crystal & symmetry & system & functional & remark & lattice thermal conductivity within one 100 nm grain (a) [W/(m K)] & lattice thermal conductivity within one 100 nm grain (b) [W/(m K)] & lattice thermal conductivity within one 100 nm grain (c) [W/(m K)] \\
\hline
AlSbSe4 & C2/m, #12 & temp. 600 K & r²SCAN+rVV10 & metallic, and in good metals electrons carry most of the heat; the lattice part leaves out scattering by electrons, so may be too high & 0.44 & 3.7 & 3.0 \\
MgV2O6 & C2/c, #15 & temp. 300 K & r2SCAN & - & 2.6 & 2.3 & 4.5 \\
Ba4NiO6 & R-3c, #167 & temp. 300 K & r²SCAN+U & - & 2.0 & 2.0 & 2.5 \\
FeZr6Cl14 & Cmce, #64 & temp. 300 K & r²SCAN+rVV10 & - & 1.0 & 0.85 & 1.1 \\